DFT results

## full-Heusler Co2FeSi
r2SCAN results
shear modulus: 124 GPa
Young's modulus: 315 GPa

## orthorhombic Ti3NbIn2 (space group Cmmm, No. 65)
r2SCAN results
colour CIELAB (L*): 79
colour CIELAB (a*): 2
colour CIELAB (b*): 4
colour CIELAB (C*): 4

## triclinic lithium ditungstate (space group P-1, No. 2), Fe_Li defect, Wyckoff 2i, at 0.14 0.5 0.77 in direct coordinates
r2SCAN with HSE06 band edges results
remark: further charges may be stable
transition level above valence band (+3/+2): 0.35 eV
transition level below conduction band (+3/+2): 4.76 eV
transition level above valence band (+2/+1): 2.56 eV
transition level below conduction band (+2/+1): 2.56 eV
transition level above valence band (+1/0): 4.22 eV
transition level below conduction band (+1/0): 0.89 eV

## cubic Sr6ZrO8(100) slab (space group Fm-3m, No. 225), outermost layer O, subsurface Sr4O2, from the bulk band edges
HSE06 results
surface electron affinity: -0.42 eV